Calculated properties

r2SCAN predicts that CuLuCaSe2S in Cmcm, No. 63 has a mean electron effective mass of 0.59 m_e.

r2SCAN+rVV10 with HSE06 band edges gives the Ta(110)/KCl(100) interface, lattice match 2 (remark: this method failed a lab check: a barrier's change between two metals on one substrate) an electron barrier of 2.08 eV and a hole barrier of 4.52 eV.

HSE06 gives a N_O center in magnesium diselenite in Pbcn, No. 60 (4c (0, 0.43, 0.25)) a transition level above valence band (0/-1) of 1.40 eV and a transition level below conduction band (0/-1) of 3.00 eV.

r2SCAN gives Y8As4PS3 in R-3m, No. 166 a formation energy of -2.04 eV/atom.

GFN1-xTB (tight binding) gives Pd7Hg in Fm-3m a lowest optical phonon at the zone centre (negative if imaginary) of 54.88 cm⁻¹.

r2SCAN+rVV10 gives PdRhBa4 in C2/c, No. 15 an elastic constant (C44) of 5.3 GPa, an elastic constant (C55) of 10.1 GPa, an elastic constant (C66) of 7.4 GPa, an elastic constant (C15) of 0.1 GPa, an elastic constant (C25) of 0.2 GPa and an elastic constant (C35) of 0.3 GPa.

r2SCAN+U gives VTaCa2O6 in P-1, No. 2 a bulk modulus of 179 GPa.

r2SCAN predicts that RhCo4 in R-3m has a volume of 11.6 Å³/atom.

r2SCAN gives Mo5TeO16 in Pma2, No. 28 a density of 4.78 g/cm³, an energy above competing phases of 10 meV/atom and a cohesive energy of 5.40 eV/atom.

r2SCAN+rVV10 with HSE06 band edges gives Ge on In's site in In2GeSe in I-42d (in the growth that favours it most) a formation energy with Fermi level at valence band top (charge +1) of 0.39 eV and a formation energy with Fermi level at valence band top (charge 0) of 0.87 eV.

r2SCAN+D3(BJ) gives Al3Ga3Te2SeS3 in P31m, No. 157 a calculated band gap of 1.63 eV.

HSE06 gives Ag3Pt in C2/m, No. 12 a formation energy of -0.03 eV/atom.

r2SCAN+rVV10 predicts that ZnK2Rb2P2 in R-3m, No. 166 has an energy above hull of 1 meV/atom, a cohesive energy of 2.26 eV/atom and a density of 2.51 g/cm³.

r2SCAN+rVV10 with HSE06 band edges gives the ThNi2(0001)/BeTe(111)B interface, lattice match 2 (remark: this method failed a lab check: a barrier's change between two metals on one substrate) an electron barrier of 1.97 eV and a hole barrier of 0.418 eV.

r2SCAN+rVV10 predicts that IrAsO5 in P-1, No. 2 has a volume of 9.9 Å³/atom.

r2SCAN+rVV10 gives SnPbBr4 in P2/m, No. 10 an electron mass (along b) of 0.32 m_e, an electron mass (along c) of 0.33 m_e and an electron mass (along a) of 1.3 m_e.

r2SCAN gives AuBi5Na2O11 in P4/mbm, No. 127 a formation energy of -1.14 eV/atom.

r2SCAN+rVV10 gives C10H13N3O3 in P-1 a mean Bader charge (C) of 0.31 e, a mean Bader charge (H) of 0.13 e, a mean Bader charge (O) of -0.79 e and a mean Bader charge (N) of -0.80 e.

r2SCAN shifted to the HSE06 gap predicts that NaPuO5P in C2/c, No. 15 has a refractive index at 589 nm (perpendicular to the bc plane) of 1.69, a refractive index at 589 nm (along b) of 1.73 and a refractive index at 589 nm (along c) of 2.12.

r2SCAN gives the (100) surface of HgAl2S4 in I-4 (ending in half a plane of S over half a plane of S and HgAl2) a filled surface states above valence top of 0.80 eV and a tensile surface stress averaged over directions of -0.2 N/m.

r2SCAN predicts that HfZr3Pb8 in Cm has a density of states within about 0.4 eV of the Fermi level of 0.388 states/eV per atom, a highest zone-centre vibration of the computed cell of 155.3 cm⁻¹ and an energy of mixing from ZrPb2 and HfPb2 in the Cmcm structure of -0.190 meV/atom.

r2SCAN+U gives RuCrO4 in Cmmm, No. 65 a reflectance (450 nm) of 21 %, a reflectance (550 nm) of 24 %, a reflectance (633 nm) of 25 % and a reflectance (650 nm) of 27 %.

r2SCAN+U+rVV10 predicts that Mn2BrCl3 in C2/m, No. 12 has a layer net moment of 10 μB per formula unit, a layer thickness between outermost nuclei of 3.33 Å, a layer spacing in the crystal of 5.97 Å and a shortest contact between layers of 3.70 Å.

r2SCAN+rVV10 predicts that monolayer Bi2Se3 on TaC(100) (remark: the sheet didn't stay whole) has a unrelaxed work of separation of 0.777 J/m², a spacing of 2.86 Å, a work function of the contact of 3.63 eV and a change of vacuum level on adding the sheet of 0.896 eV.